r²SCAN+rVV10 with HSE06 band edges run on BaTiO3(100) [Amm2]/CsPbCl3(100) [Pm-3m] interface finished: valence band step from the substrate to the film = -2.71 eV
r2SCAN run on MgAg6Ga8 (space group R-3) finished: ε1 at 633 nm = -20, imaginary part of the dielectric constant at a wavelength of 633 nm = 27
HSE06 run on C (space group Fd-3m), Ge on C's site next to S on C's site finished: pairing energy (Fermi energy at the valence band edge, positive means attraction) = -0.75 eV, pairing energy (Fermi energy at mid-gap, positive means attraction) = -0.59 eV, pairing energy (Fermi energy at the conduction band edge, positive means attraction) = 0.00 eV, pairing energy (neutral pair from neutral constituents, positive means attraction) = -0.21 eV
r²SCAN+rVV10 run on In2Se3TeZn (space group P1) finished: shear modulus = 18.9 GPa, Young modulus = 48.4 GPa, Poisson's ratio ν = 0.28, density ρ = 5.49 g cm⁻³, bulk modulus under hydrostatic loading = 36.0 GPa, universal anisotropic index = 1.3
r²SCAN+U run on Ba2F11Mn2Y (space group P32) finished: mean Bader atomic volume of barium = 23.6 Å^3, mean Bader atomic volume of yttrium = 12.2 Å^3, mean Bader atomic volume of manganese = 10.4 Å^3, mean Bader atomic volume of fluorine = 14.5 Å^3
r²SCAN+rVV10 with HSE06 band edges run on film of Sc5Si3(10-10) [P63/mcm] on SnO2(100) [P42/mnm] (remark: this method failed a lab check: a barrier's change between two metals on one substrate) finished: electron barrier height = -0.426 eV, hole barrier height = 3.28 eV
r2SCAN run on AuC2PV4 (space group P-6m2) finished: average volume per atom = 12 Å3/atom
r2SCAN run on Ni21B6Sb2 (space group Fm-3m) finished: nickel 3d occupation number per atom = 8.8, mean energy of the filled nickel 3d states measured from the Fermi level = -2.22 eV, boron 2p occupation number per atom = 2.8, mean energy of the filled boron 2p states measured from the Fermi level = -4.82 eV, antimony 5s occupation number per atom = 1.6, mean energy of the filled antimony 5s states measured from the Fermi level = -11.07 eV